Compound	Symmetry	System	Method	Result
α-NaMnO2	C2/m	-	r²SCAN+U	mean Bader charge (Na) 0.87 e; mean Bader charge (Mn) 1.77 e; mean Bader charge (O) -1.32 e
Au2BMg3Pt3	C2/m	-	r2SCAN	net moment 0.0 μB/atom
C2SnTi4Zn	P-6m2	-	r2SCAN	absorption of a small sphere in water (400 to 700 nm) 14 μm²/μm³; absorption of a small sphere in water (700 to 1350 nm) 5.7 μm²/μm³
O3ScV	Pnma	-	r²SCAN+U shifted to the HSE06 gap	theoretical onset above band gap 0.05 eV; onset of direct absorption at 10 per μm 2.78 eV; direct absorption at 589 nm 0.00 per μm; efficiency of an ideal solar cell 0.5 μm thick by direct absorption 7.6 %
BaRuIrGe2	I-4m2	-	r2SCAN	field gradient Vzz (Ba) -15.6 ×10²¹ V/m²; field gradient's asymmetry (Ba) 0.00; quadrupole coupling size (Ba) 89.2 MHz; highest NQR line (Ba) 44.6 MHz; field gradient's asymmetry (Ru) 0.00
NbSbTa2	P42/mmc	-	r2SCAN	permittivity at 633 nm (ε1) 5.8; permittivity at 633 nm (ε2) 25
F6PtTl2	Fm-3m	-	HSE12s	theoretical band gap 4.6 eV
OTi3	P-31c	-	r2SCAN	bulk modulus 166 GPa
rocksalt barium telluride	Fm-3m	-	HSE06	lattice thermal conductivity along a at 300 K by the Boltzmann equation in HSE06 7.39 W/(m K); lattice thermal conductivity along b at 300 K by the Boltzmann equation in HSE06 7.39 W/(m K); lattice thermal conductivity along c at 300 K by the Boltzmann equation in HSE06 7.39 W/(m K); free path beyond which half of the heat is carried at 300 K by the Boltzmann equation in HSE06 34.1 nm; mean lattice thermal conductivity with one isotope of each element at 300 K by the Boltzmann equation in HSE06 7.57 W/(m K); share of the heat-carrying phonons' scattering that is by four-phonon collisions at 300 K by the Boltzmann equation in HSE06 22.5 %
In3Se4Tl	I422	(1 1 0) slab	r²SCAN+rVV10	surface energy 0.3 J/m2
GaLa8Sb5	I-4	-	r²SCAN+rVV10	states at the Fermi level per eV per atom of its element (La 5d) 1.47; states at the Fermi level per eV per atom of its element (La 4f) 0.13; states at the Fermi level per eV per atom of its element (Ga 4s) 0.012; states at the Fermi level per eV per atom of its element (Ga 4p) 0.45; states at the Fermi level per eV per atom of its element (Sb 5s) 0.010; states at the Fermi level per eV per atom of its element (Sb 5p) 0.13
Mn3PtTe8	R-3m	-	r²SCAN+rVV10	field gradient Vzz (Mn) 0.47 ×10²¹ V/m²; quadrupole coupling size (Mn) 3.77 MHz; highest NQR line (Mn) 1.11 MHz
B2InLi3O6	P21/c	-	r2SCAN	elastic constant (C11) 198 GPa; elastic constant (C12) 78.3 GPa; elastic constant (C13) 52.1 GPa; elastic constant (C22) 191 GPa; elastic constant (C23) 49.7 GPa; elastic constant (C33) 109 GPa
BaNa2O4Sn	I-42m	-	r2SCAN	electron density of states mass 0.41 m_e; effective density of conduction states at 300 K 6.6e+18 per cm³; distance to the next conduction band 2.62 eV; hole mass 2.7 m_e; hole density of states mass 4.1 m_e; effective density of valence states at 300 K 2.1e+20 per cm³
BaTi5O11 (barium pentatitanate)	P21/c	-	B3LYP	theoretical least direct gap 4.62 eV
CaSi2B2O8	Pnma	(001) surface, ending in Si2O2 over O	r2SCAN	filled surface states above valence top 0.41 eV; empty surface states below conduction bottom 0.26 eV; tensile surface stress averaged over directions 0.5 N/m
Bi2Mg8Pd	C2/m	-	r2SCAN	unscreened plasma energy of free electrons 3.81 eV; least unscreened plasma energy over polarisations 2.78 eV; lowest plasmon 11.95 eV; plasmonic quality −ε1/ε2 at 633 nm 0.03; sunlight absorbed by an opaque piece 39 %; daylight through a 10 nm film 20 %
CoPtSc2	Fm-3m	-	r2SCAN	mean Bader basin volume (Sc) 10.3 Å³; mean Bader basin volume (Co) 18.6 Å³; mean Bader basin volume (Pt) 28.0 Å³
GeInLa2	Amm2	(0 1 0) slab, 13.9-Å-thick slab	HISS	work function 3.2 eV
Cd2MnBr6	P-31m	-	r²SCAN+U+rVV10	net moment 0.0 μB/atom
Ag2NiO4Pd	P2/m	-	r²SCAN+U	rms displacement at 298 K (Ag, a) 0.107 Å; rms displacement at 298 K (Ag, b) 0.104 Å; rms displacement at 298 K (Ag, c) 0.092 Å; rms displacement at 298 K (Ni, a) 0.067 Å; rms displacement at 298 K (Ni, b) 0.069 Å; rms displacement at 298 K (Ni, c) 0.094 Å
B7Ho3Re	Cmcm	-	r2SCAN	mean Bader charge (Ho) 1.57 e; mean Bader charge (Re) 0.31 e; mean Bader charge (B) -0.72 e
CsNiNp2S4	Cmcm	-	r2SCAN	sizes of spin moments (with spin-orbit coupling, Ni) 0.64 μB; sizes of spin moments (with spin-orbit coupling, Np) 3.37 μB; net spin moment (with spin-orbit coupling) 6.75 μB per formula unit
HfMgSc2	P4/mmm	-	r2SCAN	permittivity at 633 nm (ε1) -3.0; permittivity at 633 nm (ε2) 22